First-principles data

tetragonal Y₂AuZn₄Al₃ (space group No. 115) was studied in DFT-r2SCAN, where its ρλ along the worst axis equals 15.7 ×10⁻¹⁶ Ω m².